Simulation summary

[HSE06 + SOC] GaAs/GaP₁₋ₓSbₓ (x = 0.4375) heterostructure, strained to GaAs (110): hole barrier from the first layer into the second = -0.317 eV, calculated first layer's gap = 1.304 eV, calculated second layer's gap = 1.209 eV
[HSE06 + SOC] InAs/ZnₓMg₁₋ₓTe (x = 0.875) heterostructure, strained to InAs (110): hole barrier from the first layer into the second = 0.171 eV, calculated first layer's gap = 0.300 eV, calculated second layer's gap = 2.029 eV
[a dielectric-dependent hybrid + SOC] β-AlGaO₃/β-(AlₓGa₁₋ₓ)₂O₃ (x = 0.75) heterostructure, strained to β-AlGaO₃ (−201) (remark: this method failed a lab check: barrier for holes): hole barrier from the first layer into the second = 0.203 eV
[a dielectric-dependent hybrid + SOC] Sr₀.₅Pb₀.₅Sn₀.₂₅Ti₀.₇₅O₃/SrSnO₃ heterostructure, strained to SrSnO₃ (001): hole barrier from the first layer into the second = 1.483 eV, calculated first layer's gap = 2.828 eV, calculated second layer's gap = 4.281 eV
[a dielectric-dependent hybrid + SOC] Sr0.5Pb0.5SnO3/Ba0.5Ca0.5ZrO3 on Sr0.5Pb0.5SnO3(001): hole barrier from the first layer into the second = 0.964 eV, calculated first layer's gap = 3.290 eV, calculated second layer's gap = 5.546 eV
[HSE06 + SOC] Hg₀.₃₁₂₅Mg₀.₆₈₇₅S₀.₆₂₅Te₀.₃₇₅/AlₓGa₁₋ₓSb (x = 0.375) heterostructure, strained to GaSb (110): hole barrier from the first layer into the second = -1.269 eV, calculated first layer's gap = 1.511 eV, calculated second layer's gap = 1.047 eV
[a dielectric-dependent hybrid + SOC] PbHfO₃/Sr₀.₅Ca₀.₅Zr₀.₅Ti₀.₅O₃ heterostructure, strained to SrZr₀.₇₅Ti₀.₂₅O₃ (001): hole barrier from the first layer into the second = 1.071 eV, calculated first layer's gap = 3.499 eV, calculated second layer's gap = 4.620 eV
[a dielectric-dependent hybrid + SOC] BaₓSr₁₋ₓHfO₃ (x = 0.5)/SrₓPb₁₋ₓHfO₃ (x = 0.5) heterostructure, strained to Sr₀.₅Pb₀.₅HfO₃ (001): hole barrier from the first layer into the second = -1.20 eV, calculated first layer's gap = 5.97 eV, calculated second layer's gap = 4.27 eV
[HSE06 + SOC] In₀.₈₇₅Al₀.₁₂₅P₀.₃₁₂₅Sb₀.₆₈₇₅/InₓAl₁₋ₓSb (x = 0.375) heterostructure, strained to In₀.₄₃₇₅Al₀.₅₆₂₅Sb (001): hole barrier from the first layer into the second = 0.060 eV, calculated second layer's gap = 1.186 eV
[HSE06 + SOC] GaSb/ZnTe on GaSb(110): hole barrier from the first layer into the second = 0.782 eV, calculated first layer's gap = 0.593 eV, calculated second layer's gap = 1.95 eV; vs experiment: the interface of GaSb with ZnTe: valence band offset = 0.34 eV (in size, crystalline ZnTe on GaSb(110), photoemission)
[HSE06 + SOC] In0.25Ga0.75As/ZnSe on Ge(110): hole barrier from the first layer into the second = 1.10 eV, calculated first layer's gap = 0.977 eV, calculated second layer's gap = 2.32 eV
[a dielectric-dependent hybrid + SOC] KTaO₃/AgNbO₃ heterostructure, strained to SrTiO₃ (001): hole barrier from the first layer into the second = -1.104 eV, calculated first layer's gap = 3.854 eV, calculated second layer's gap = 2.178 eV
[a dielectric-dependent hybrid + SOC] β-(AlₓGa₁₋ₓ)₂O₃ (x = 0.125)/β-Ga₂O₃ heterostructure, strained to β-Al₀.₂₅In₀.₂₅Ga₁.₅O₃ (001) (remark: this method failed a lab check: barrier for holes): hole barrier from the first layer into the second = 0.014 eV